1. SmCrO4Cl (C2/m): r2SCAN+rVV10 volume of the conventional unit cell 464.0 Å³, number of atoms in the cell 28
2. In4Ir (Im-3m): MS-B86bl unit-cell volume (Z = 2) 243.0 Å³, volume per atom 24.30 Å³
3. chalcopyrite copper gallium selenide (I-42d): r2SCAN+D3(BJ)-ATM volume of the unit cell (16 atoms) 344.8 Å³, volume per atom 21.55 Å³
4. PtBi4Tl2O8 (P-1): HSE06+D3 unit-cell volume 265.4 Å³, number of atoms in the cell 15
5. TiLa2Ca (P-3m1): GGA-PBE unit-cell volume 130.0 Å³, number of formula units Z 1, volume per atom 32.51 Å³
6. ordered Sc0.8In0.2N (C2/m): DFT-LDA unit cell volume 224.2 Å³, number of atoms in the cell 20
7. Cr5Na4O10 (C2/m): r2SCAN+U cell volume (38 atoms) 403.6 Å³
8. TiZrMgO5 (Cmc21): SevenNet-0+D3(BJ) (machine-learned potential) unit-cell volume (32 atoms) 402.5 Å³
9. RuMg2Ca3O3 (P4/nmm): r2SCAN+rVV10 unit cell volume 262.6 Å³, number of atoms in the cell 18
10. MgGeTeO6 (P312): r²SCAN cell volume 97.29 Å³, number of formula units Z 1
11. ScAl3C2O2 (R-3m): r²SCAN volume of the unit cell (hexagonal axes, Z = 3) 260.2 Å³
12. MgZn4Te5 (I-4m2): r2SCAN+D4 volume of the unit cell 584.1 Å³, number of atoms in the cell 20
13. ZnCo2RhSc4 (R-3m): PET-OMat-S (machine-learned potential) volume of the unit cell (hexagonal axes) 396.0 Å³, number of formula units Z 3, volume per atom 16.50 Å³
14. AuAg4 (I4/m): GGA-PBEsol cell volume V (Z = 2) 166.9 Å³
15. FeLaSrO3 (R-3m): r2SCAN+U unit-cell volume (hexagonal axes) 640.4 Å³, number of formula units Z 6, volume per atom 17.79 Å³
16. CdAgPdBa (R3m): WC unit-cell volume (hexagonal axes) 313.2 Å³, number of formula units Z 3, volume per atom 26.10 Å³